DFT results

With DFT-r2SCAN, we obtain for AlTaO4 in C2/m a volume of the unit cell of 282.0 Å³, a number of atoms in the cell of 24 and a volume per atom of 11.75 Å³.

With DFT-r2SCAN, we obtain for PbNb4O6 in P4/mmm a volume of the unit cell (11 atoms) of 142.1 Å³.

Calculations on NbMoHfSe₆ in P3m1, #156 with rev-vdW-DF2 yield a volume of the unit cell of 197.7 Å³, a number of atoms in the cell of 9 and a volume per atom of 21.97 Å³.

With SG4, we obtain for Ni3In2Sb in P6/mmm a volume of the unit cell (Z = 1) of 100.5 Å³.

Calculations on ZnK₄P₂ in R3̄m, #166 with DFT-PBEsol yield a volume of the unit cell (hexagonal axes, Z = 3) of 699.4 Å³ and a volume per atom of 33.30 Å³.

Calculations on Al₃ScBa₆O₁₂ in Amm2, #38 with rigid-ion Morse (force field) yield a volume of the unit cell (44 atoms) of 670.5 Å³.

Calculations on PtPdSr₂Sb₂ in Pc, #7 with DFT-PBEsol yield a volume of the unit cell of 314.2 Å³, a number of formula units Z of 2 and a volume per atom of 26.19 Å³.

Calculations on Hg₂La in P6/mmm, #191 with r²SCAN+D4 yield a volume of the unit cell (Z = 1) of 78.89 Å³ and a volume per atom of 26.30 Å³.

Calculations on CuAgTi₂ in P4mm, #99 with DFT-PBEsol yield a volume of the unit cell (Z = 1) of 60.45 Å³.

Calculations on AlTi₇ in P6̄m2, #187 with DFT-r2SCAN yield a volume of the unit cell (Z = 1) of 136.0 Å³.

With r²SCAN+rVV10, we obtain for HoNd₂Na₃Se₆ in C2/m, #12 a volume of the unit cell (24 atoms) of 628.3 Å³.

With PET-OMat-S (machine-learned potential), we obtain for face-centered tetragonal indium metal a volume of the unit cell (2 atoms) of 54.90 Å³ and a volume per atom of 27.45 Å³.

Calculations on B1 baria with rigid-ion Morse (force field) yield a volume of the unit cell of 166.5 Å³ and a number of formula units Z of 4.

Calculations on Au₂CaO₄ in I4₁/a, #88 with r²SCAN+rVV10 yield a volume of the unit cell (28 atoms) of 358.1 Å³.

Calculations on PbHf₂ in Cmcm, #63 with DFT-r2SCAN yield a volume of the unit cell of 268.4 Å³ and a number of atoms in the cell of 12.

With SOGGA, we obtain for Rh2Au3 in I4/mmm a volume of the unit cell (10 atoms) of 153.7 Å³.